According to r²SCAN, hexagonal ZnZr₅Sb₃ (P6₃/mcm) has a superconducting transition temperature for μ* = 0.10 of 0.00 K and a superconducting transition temperature for μ* = 0.16 of 0.00 K.
According to PBEsol with spin–orbit coupling, LaPt2B (P6222) has a superconducting transition temperature for μ* = 0.10 of 0.15 K and a superconducting transition temperature for μ* = 0.16 of 0.00 K.